Calculated properties

Pd3CuGe2 (Ibam)
functional: r²SCAN
states at the Fermi level: 0.49 per eV per atom